Calculated properties

GaB3N2P2 [Imm2] was studied in GFN1-xTB (tight binding), where its unit cell volume equals 224.3 Å³ and its number of formula units Z equals 2.
Ca2Co3O8 [P-1] was studied in r2SCAN+U, where its unit cell volume (Z = 1) equals 144.2 Å³.
Within CHGNet 0.3.0 (machine-learned potential), NiGa2SnO6 [P-6m2] is found to have a unit cell volume (Z = 1) of 117.8 Å³.
Y6Au4AlGa [Pmmm] was studied in r2SCAN, where its unit cell volume equals 277.3 Å³ and its number of formula units Z equals 1.
Within PBEsol, Sc2HfIr3 [P2/m] is found to have a unit cell volume of 99.26 Å³ and a number of atoms in the cell of 6.
Within PBEsol, LaNi2In [P63/mmc] is found to have a unit cell volume of 154.5 Å³, a number of atoms in the cell of 8 and a volume per atom of 19.31 Å³.
Within r2SCAN, Pt5CdSi [P4/mmm] is found to have a unit cell volume of 111.0 Å³ and a number of formula units Z of 1.
IrCoNi2Al4 [I4mm] was studied in PET-OMat-S (machine-learned potential), where its unit cell volume (16 atoms) equals 199.5 Å³ and its volume per atom equals 12.47 Å³.
AlBAs2 [Cmm2] was studied in rev-vdW-DF2, where its unit cell volume (Z = 2) equals 181.4 Å³.
Within r2SCAN, V2RhC [P6_3/mmc] is found to have a unit cell volume of 90.88 Å³ and a number of formula units Z of 2.
Within LDA, Li2HgSn [I4/mmm] is found to have a unit cell volume (Z = 2) of 142.0 Å³.
Within r2SCAN, ordered RuSi0.125Ge0.875 [R3] is found to have a unit cell volume (hexagonal axes, 48 atoms) of 678.6 Å³.
TaTi [P4/nmm] was studied in WC, where its unit cell volume equals 68.76 Å³ and its number of atoms in the cell equals 4.
MgPt2Ga [P4/mmm] was studied in r2SCAN, where its unit cell volume (4 atoms) equals 59.72 Å³.
Au2MoO4(CO2) [P4_2/nnm] was studied in r2SCAN+rVV10, where its unit cell volume (20 atoms) equals 443.8 Å³ and its volume per atom equals 22.19 Å³.
Hf2TaO2N3 [Cmcm] was studied in r2SCAN, where its unit cell volume equals 431.0 Å³ and its number of formula units Z equals 4.